[DFT (PBEsol)] In2BN3 (P63mc): unit cell volume = 146.0 Å³, number of formula units Z = 2
[hybrid DFT (HSE06)] AgCsC2 (No. 123): volume of the conventional unit cell (4 atoms) = 124.6 Å³
[rev-vdW-DF2] CaSrNBr (No. 10): conventional cell volume (8 atoms) = 182.5 Å³, volume per atom = 22.82 Å³
[PET-OMAD-S+D3(BJ) (machine-learned potential)] Hf2Zr2S7Se (Cm): volume of the conventional unit cell = 495.8 Å³, number of formula units Z = 2
[DFT (PBE)] delta-Ni3Sb: unit cell volume = 103.8 Å³, number of formula units Z = 2
[r²SCAN+D4] calcium iridate (No. 63): unit cell volume = 224.2 Å³, number of atoms in the cell = 20
[PBE+D3(BJ)] MoW3S7Se (No. 156): conventional cell volume = 212.1 Å³, number of formula units Z = 1
[r²SCAN+rVV10] CrCdInF6 (P312): conventional cell volume (Z = 1) = 149.5 Å³, volume per atom = 16.62 Å³
[DFT (r2SCAN)] gadolinium titanate (No. 227): unit cell volume (Z = 8) = 1054 Å³
[HISS] FeCs2F5 (No. 123): unit-cell volume = 177.0 Å³, number of formula units Z = 1
[DFT (r2SCAN)] SnSrP (No. 129): unit-cell volume = 172.1 Å³, number of atoms in the cell = 6, volume per atom = 28.69 Å³
[DFT (PBE)] Mo2F5 (No. 15) (remark: not the ground state; doubtful): conventional cell volume (28 atoms) = 488.9 Å³